formula  space group  method  result  observed
PtTiO4  I41md  DFT (r2SCAN)  distance to the convex hull 18 meV atom⁻¹; atomization energy per atom 5.58 eV atom⁻¹; density 7.94 g cm⁻³; spin-orbit-corrected formation energy per atom -1.972 eV atom⁻¹  -
La3CoWO6S3  P63/m  DFT (r2SCAN)  distance to the convex hull 0.0 meV atom⁻¹; atomization energy per atom 6.29 eV atom⁻¹; density 6.69 g cm⁻³; spin-orbit-corrected formation energy per atom -2.683 eV atom⁻¹  -
triclinic C$_{14}$H$_{20}$AuNS  No. 2  r2SCAN+rVV10  distance to the convex hull 134 meV atom⁻¹; atomization energy per atom 4.56 eV atom⁻¹; density 2.11 g cm⁻³; spin-orbit-corrected formation energy per atom -0.063 eV atom⁻¹  -
orthorhombic CuNaSe$_{3}$U  No. 63  DFT (r2SCAN)  distance to the convex hull 0.0 meV atom⁻¹; atomization energy per atom 4.26 eV atom⁻¹; density 6.36 g cm⁻³; spin-orbit-corrected formation energy per atom -1.259 eV atom⁻¹  -
C-type Gd$_{2}$O$_{3}$  -  DFT (r2SCAN)  distance to the convex hull 0.0 meV atom⁻¹; atomization energy per atom 7.03 eV atom⁻¹; density 7.64 g cm⁻³  density 7.4 g/cm³ (approximate)
triclinic ordered Cs$_{0.5}$K$_{0.5}$CoBr$_{4}$  No. 2  r2SCAN+U+rVV10  distance to the convex hull 127 meV atom⁻¹; density 3.75 g cm⁻³  -
monoclinic Cr$_{3}$Na$_{3}$O$_{8}$V  No. 5  r2SCAN+U  distance to the convex hull 23 meV atom⁻¹; density 4.13 g cm⁻³  -
C20H14N2  P21  r2SCAN+rVV10  distance to the convex hull 195 meV atom⁻¹; atomization energy per atom 5.42 eV atom⁻¹; density 1.37 g cm⁻³  -
rhombohedral O$_{12}$PbRb$_{2}$Te$_{3}$  No. 166  DFT (r2SCAN)  distance to the convex hull 0.0 meV atom⁻¹; atomization energy per atom 3.80 eV atom⁻¹; density 5.77 g cm⁻³; spin-orbit-corrected formation energy per atom -1.258 eV atom⁻¹  -
trigonal CaF$_{9}$Hg$_{2}$Rb$_{3}$  No. 164  DFT (r2SCAN)  distance to the convex hull 8 meV atom⁻¹; atomization energy per atom 3.56 eV atom⁻¹; density 5.24 g cm⁻³; spin-orbit-corrected formation energy per atom -2.674 eV atom⁻¹  -
monoclinic CuI$_{6}$U  No. 5  r2SCAN+rVV10  distance to the convex hull 0.0 meV atom⁻¹; atomization energy per atom 3.10 eV atom⁻¹; density 5.66 g cm⁻³; spin-orbit-corrected formation energy per atom -0.755 eV atom⁻¹  -
monoclinic Cs$_{2}$F$_{2}$S$_{2}$U  No. 12  r2SCAN+rVV10  distance to the convex hull 0.0 meV atom⁻¹; atomization energy per atom 4.81 eV atom⁻¹; density 5.17 g cm⁻³; spin-orbit-corrected formation energy per atom -2.604 eV atom⁻¹  -
monoclinic F$_{6}$LiNaW  No. 15  r2SCAN+U  distance to the convex hull 18 meV atom⁻¹; density 4.71 g cm⁻³  -
Na4AgCl5  Immm  DFT (r2SCAN)  distance to the convex hull 2 meV atom⁻¹; atomization energy per atom 3.17 eV atom⁻¹; density 2.86 g cm⁻³  -
tetragonal At$_{2}$Cs$_{4}$O  No. 139  r2SCAN+rVV10  distance to the convex hull 39 meV atom⁻¹; density 4.89 g cm⁻³; spin-orbit-corrected formation energy per atom -1.385 eV atom⁻¹  -
trigonal Cu$_{2}$GdO$_{4}$Y  No. 164  DFT (r2SCAN)  distance to the convex hull 23 meV atom⁻¹; atomization energy per atom 5.95 eV atom⁻¹; density 5.80 g cm⁻³  -
RbCuZnF6  Imma  DFT (r2SCAN)  distance to the convex hull 0.0 meV atom⁻¹; atomization energy per atom 3.61 eV atom⁻¹; density 4.15 g cm⁻³  -
monoclinic Br$_{7}$KSr$_{3}$  No. 12  r2SCAN+rVV10  distance to the convex hull 64 meV atom⁻¹; atomization energy per atom 3.85 eV atom⁻¹; density 3.76 g cm⁻³  -
monoclinic ZnH$_{4}$C$_{4}$O$_{4}$  No. 15  DFT (r2SCAN)  distance to the convex hull 104 meV atom⁻¹; atomization energy per atom 4.86 eV atom⁻¹; density 2.24 g cm⁻³  -
Cs2CuBr3  C2/c  r2SCAN+rVV10  distance to the convex hull 17 meV atom⁻¹; atomization energy per atom 3.17 eV atom⁻¹; density 4.40 g cm⁻³  -
orthorhombic MnSrKO₄  P2₁2₁2₁, orthorhombic  r2SCAN+U  distance to the convex hull 0.0 meV atom⁻¹; density 3.86 g cm⁻³  -
tetragonal CaCu$_{2}$O$_{4}$  No. 141  DFT (r2SCAN)  distance to the convex hull 138 meV atom⁻¹; atomization energy per atom 4.40 eV atom⁻¹; density 4.20 g cm⁻³  -
Ba2N2S  C2/c  r2SCAN+rVV10  distance to the convex hull 32 meV atom⁻¹; atomization energy per atom 4.83 eV atom⁻¹; density 4.60 g cm⁻³  -
Sr2PdSi  R3m  r2SCAN+rVV10  distance to the convex hull 48 meV atom⁻¹; atomization energy per atom 3.88 eV atom⁻¹; density 3.93 g cm⁻³  -